First-principles data

At the r2SCAN level, Tl4ZnCs (space group Immm) shows a unit cell volume (Z = 4) of 848.6 Å³. At the vdW-DF-cx level, TaLiS3 (space group R3c) shows a volume of the conventional unit cell (hexagonal axes, 30 atoms) of 560.3 Å³. According to SevenNet-0 (machine-learned potential), Zn2Mn3Cr3C2 (space group P-4m2) has a cell volume (Z = 1) of 115.4 Å³ and a volume per atom of 11.54 Å³. According to PBEsol, Cu2PdPt (space group Fm-3m) has a unit-cell volume of 209.4 Å³ and a number of formula units Z of 4. According to PBEsol+D3(BJ), SrAsH (space group R3m) has a cell volume (hexagonal axes) of 183.4 Å³ and a number of atoms in the cell of 9. According to r2SCAN, Pd2BaP3 (space group P21/c) has a cell volume (Z = 4) of 543.4 Å³. At the r2SCAN+rVV10 level, Nb2S3 (space group P21/m) shows a cell volume V (Z = 2) of 179.2 Å³. According to r2SCAN, Li2NaSe2S7 (space group Imm2) has a conventional cell volume (Z = 2) of 522.8 Å³.